At the r²SCAN+U level, MgMnV(PO4)2F2 in P-1 shows a per-axis rms displacement of Mg atoms from equilibrium at 0 K of 0.051 angstrom, a per-axis rms displacement of Mn atoms from equilibrium at 0 K of 0.046 angstrom, a per-axis rms displacement of V atoms from equilibrium at 0 K of 0.038 angstrom, a per-axis rms displacement of P atoms from equilibrium at 0 K of 0.039 angstrom, a per-axis rms displacement of O atoms from equilibrium at 0 K of 0.059 angstrom and a per-axis rms displacement of F atoms from equilibrium at 0 K of 0.059 angstrom.
According to r2SCAN, cubic Co₈Mn₃Si₅ in Pm-3m has a per-axis rms displacement of Mn atoms from equilibrium at 0 K of 0.037 angstrom, a per-axis rms displacement of Co atoms from equilibrium at 0 K of 0.037 angstrom and a per-axis rms displacement of Si atoms from equilibrium at 0 K of 0.045 angstrom.